Computed values

According to DFT-r2SCAN, CsTlO₂ (C2/c) has a volume of the unit cell (64 atoms) of 1422 Å³. At the SevenNet-0 (machine-learned potential) level, KIO₃ (potassium iodate) (P1) (remark: doubtful) shows a volume of the unit cell (20 atoms) of 374.2 Å³ and a volume per atom of 18.71 Å³. According to optB86b-vdW, YScIn₂N₄ (P4/mmm) has a volume of the unit cell (Z = 1) of 103.9 Å³. According to r2SCAN+rVV10, tetragonal lithium indium oxide has a volume of the unit cell of 171.8 Å³ and a number of formula units Z of 4. At the DFT-HSE06 level, Ge7Sn3 (Imm2) shows a volume of the unit cell of 528.2 Å³ and a number of formula units Z of 2. At the PBE+U level, Eu₂CdB₂O₆ (C2/m) shows a volume of the unit cell of 283.1 Å³ and a number of atoms in the cell of 22. According to MACE-MPA-0 (machine-learned potential), tr6-calcium disilicide has a volume of the unit cell (hexagonal axes) of 389.5 Å³ and a number of formula units Z of 6. According to DFT-r2SCAN, LiGaSi₂O₆ clinopyroxene (C2/c) has a volume of the unit cell (40 atoms) of 406.4 Å³ and a volume per atom of 10.16 Å³. At the r2SCAN+D3(BJ) level, Sr2SiF8 (C2/m) shows a volume of the unit cell (22 atoms) of 307.3 Å³. According to DFT-PBE, CoPd3 (Pm-3m) has a volume of the unit cell (4 atoms) of 57.76 Å³. According to PET-MAD-S 1.6+D3(BJ) (machine-learned potential), MgI₂ (magnesium iodide) (R3̄m) has a volume of the unit cell (hexagonal axes, 9 atoms) of 305.1 Å³. At the DFT-r2SCAN level, Pd₂HfGa (Fm3̄m) shows a volume of the unit cell (Z = 4) of 258.4 Å³. According to DFT-PBEsol, CsHgBrCl2 (P21/m) has a volume of the unit cell of 402.8 Å³ and a number of formula units Z of 2. According to DFT-r2SCAN, CdGa2GeAs4 (I-42m) has a volume of the unit cell (16 atoms) of 383.5 Å³. According to r2SCAN+U, FrFe₂Cl₇ (C2/c) has a volume of the unit cell (40 atoms) of 1216 Å³. At the DFT-PBEsol level, HfZrAl₄ (F4̄3m) shows a volume of the unit cell of 412.1 Å³, a number of atoms in the cell of 24 and a volume per atom of 17.17 Å³.